Formula, Symmetry, Functional, Result
Tl2OsCl4F2, C2/m, r2SCAN+rVV10 shifted to the HSE06 gap, "refractive index (589 nm, 48° from c) 2.06; nb(589 nm) 2.24; refractive index at 589 nm in a direction 39° from the a axis 2.44"
TlNpVCl6, P-31c, r2SCAN+U+rVV10 shifted to the HSE06 gap, real part of the refractive index at 589 nm with the electric field perpendicular to c 1.82; c-axis refractive index at 589 nm 1.79